r2SCAN run on La5IrAu2 (space group Pbam) finished: wavelength (dip in reflectance) = 420 nm, reflectance (dip in reflectance) = 34 %
r2SCAN+rVV10 run on BaCuAgSb2 (space group P4/nmm) finished: wavelength (dip in reflectance) = 670 nm, reflectance (dip in reflectance) = 33 %
r2SCAN run on cubic Sc6Mg2C (space group No. 225) finished: wavelength (dip in reflectance) = 520 nm, reflectance (dip in reflectance) = 39 %
r2SCAN run on tetragonal NiCu2Zn (space group No. 119) finished: wavelength (dip in reflectance) = 690 nm, reflectance (dip in reflectance) = 62 %
r2SCAN run on tetragonal PdCuIn4 (space group No. 123) finished: wavelength (dip in reflectance) = 600 nm, reflectance (dip in reflectance) = 64 %
r2SCAN run on tetragonal Ba4Pd2Pt (space group No. 122) finished: wavelength (dip in reflectance) = 550 nm, reflectance (dip in reflectance) = 31 %
r2SCAN run on hexagonal BaAg6In4 (space group No. 174) finished: wavelength (dip in reflectance) = 540 nm, reflectance (dip in reflectance) = 59 %
r2SCAN run on tetragonal LaPdGaGe2 (space group No. 119) finished: wavelength (dip in reflectance) = 670 nm, reflectance (dip in reflectance) = 54 %
r2SCAN+rVV10 run on tetragonal Ba2Ag4SnSb3 (space group No. 115) finished: wavelength (dip in reflectance) = 630 nm, reflectance (dip in reflectance) = 34 %
r2SCAN run on tetragonal Zr2AlSb3 (space group No. 115) finished: wavelength (dip in reflectance) = 650 nm, reflectance (dip in reflectance) = 42 %
r2SCAN run on La2NiIr3Al4 (space group P-4m2) finished: wavelength (dip in reflectance) = 570 nm, reflectance (dip in reflectance) = 49 %
r2SCAN run on orthorhombic TiAu4 (space group No. 71) finished: wavelength (dip in reflectance) = 480 nm, reflectance (dip in reflectance) = 49 %
r2SCAN run on CaRuIr2Ga4 (space group R-3m) finished: wavelength (dip in reflectance) = 560 nm, reflectance (dip in reflectance) = 48 %
r2SCAN run on tetragonal Zr2Ru5ZnB2 (space group No. 127) finished: wavelength (dip in reflectance) = 550 nm, reflectance (dip in reflectance) = 46 %
r2SCAN run on Li3Si9B36C (space group R3m) finished: wavelength (dip in reflectance) = 720 nm, reflectance (dip in reflectance) = 13 %
r2SCAN run on rhombohedral MgPd4GaAl2 (space group No. 166) finished: wavelength (dip in reflectance) = 480 nm, reflectance (dip in reflectance) = 27 %
r2SCAN run on tetragonal ZrPd5Ge (space group No. 123) finished: wavelength (dip in reflectance) = 400 nm, reflectance (dip in reflectance) = 50 %
r2SCAN+rVV10 run on rhombohedral KAmSe2 (space group No. 166) finished: wavelength (dip in reflectance) = 410 nm, reflectance (dip in reflectance) = 14 %
r2SCAN+rVV10 run on orthorhombic LaSn2Sb2 (space group No. 63) finished: wavelength (dip in reflectance) = 400 nm, reflectance (dip in reflectance) = 58 %
r2SCAN run on tetragonal Ca2IrAgC (space group No. 123) finished: wavelength (dip in reflectance) = 600 nm, reflectance (dip in reflectance) = 34 %
r2SCAN run on Pd2AuBi (space group Fm-3m) finished: wavelength (dip in reflectance) = 740 nm, reflectance (dip in reflectance) = 48 %
r2SCAN run on Y2NiZn7 (space group P-4m2) finished: wavelength (dip in reflectance) = 400 nm, reflectance (dip in reflectance) = 37 %
r2SCAN run on type-I clathrate Ba4Si23 finished: wavelength (dip in reflectance) = 630 nm, reflectance (dip in reflectance) = 27 %
r2SCAN run on monoclinic Y4Au2In5 (space group No. 10) finished: wavelength (dip in reflectance) = 440 nm, reflectance (dip in reflectance) = 50 %